DFT results

## GeO2N in P2/m
r2SCAN+rVV10 results
E_hull: 150 meV per atom
atomisation energy per atom: 4.93 eV atom⁻¹
density ρ: 3.83 g cm⁻³

## Y3Pt2Ga4 in C2/m
r2SCAN meta-GGA results
interband imaginary permittivity ε″ at 0.5 eV: 57
interband imaginary permittivity ε″ at 0.75 eV: 40
interband imaginary permittivity ε″ at 1 eV: 40
interband imaginary permittivity ε″ at 1.25 eV: 41
interband imaginary permittivity ε″ at 1.5 eV: 30
interband imaginary permittivity ε″ at 2 eV: 18